tetragonal MgHgSn2P4 (space group I-4)
functional: evGW0 from r2SCAN
minimum direct band gap (evGW0): 1.38 eV

rhombohedral AuGaO2 (space group R-3m)
functional: evGW0 from r2SCAN
minimum direct band gap (evGW0): 2.98 eV